* Ru3Ir5 (Pmm2): r2SCAN ratio of absorption cross-section to particle volume for a small sphere suspended in water at wavelengths of 400 to 700 nm 6.6 μm²/μm³, ratio of absorption cross-section to particle volume for a small sphere suspended in water at wavelengths of 700 to 1350 nm 2.9 μm²/μm³
* Be₂Si₂As₃P (C2): r2SCAN average phonon frequency of the Be atoms 494 cm⁻¹, average phonon frequency of the Si atoms 357 cm⁻¹, average phonon frequency of the As atoms 188 cm⁻¹, average phonon frequency of the P atoms 314 cm⁻¹
* HfZr₃C₂ (P4₃32): r2SCAN formation energy from the elements -0.75 eV atom⁻¹
* LiTaO3 (Pnma), Ni on Li's site: r²SCAN with HSE06 band edges (remark: further charges may be stable) E(2+/3+) - E_VBM 1.06 eV, E_CBM - E(2+/3+) 3.18 eV, E(1+/2+) - E_VBM 1.55 eV, E_CBM - E(1+/2+) 2.69 eV, E(0/1+) - E_VBM 3.99 eV